Computed values

compound & space group & method & result \\
\hline
NaSrAlH$_2$F$_4$ & P321, #150 & r²SCAN+rVV10 & volume of the conventional unit cell (Z = 3) 322.1 Å³; volume per atom 11.93 Å³ \\
PdPt & I4$_1$/amd, #141 & DFT (r2SCAN) & volume of the conventional unit cell (Z = 4) 120.9 Å³; volume per atom 15.11 Å³ \\
RuRhAl2 & P4/mmm & DFT (PBEsol) & volume of the conventional unit cell (4 atoms) 52.46 Å³; volume per atom 13.11 Å³ \\
CuAl & P4/mmm, #123 & DFT (PBEsol) & volume of the conventional unit cell (2 atoms) 26.02 Å³ \\
HfNi$_6$Si$_4$ & R-3m, #166 & DFT (r2SCAN) & volume of the conventional unit cell (hexagonal axes) 388.1 Å³; number of formula units Z 3 \\
RbCdSb & P6$_3$/mmc, #194 & DFT (r2SCAN) & volume of the conventional unit cell (Z = 2) 224.9 Å³ \\
CaB$_4$O$_7$ & Cmcm, #63 & DFT (PBEsol) & volume of the conventional unit cell 396.3 Å³; number of formula units Z 4; volume per atom 8.256 Å³ \\
MgY$_3$O & Pm-3m, #221 & DFT (r2SCAN) & volume of the conventional unit cell (Z = 1) 113.0 Å³; volume per atom 22.60 Å³ \\
calcite-type BaCO$_3$ & - & DFT (r2SCAN) & volume of the conventional unit cell (hexagonal axes) 511.5 Å³; number of atoms in the cell 30 \\
Ta$_2$Al$_3$In & Fmmm, #69 & PET-MAD-S 1.6 (machine-learned potential) & volume of the conventional unit cell 520.1 Å³; number of atoms in the cell 24 \\
MgO & P3m1, #156 & vdW-DF-cx & volume of the conventional unit cell (12 atoms) 149.0 Å³ \\
Zr4P3O & Cmmm & DFT (r2SCAN) & volume of the conventional unit cell 271.1 Å³; number of formula units Z 2 \\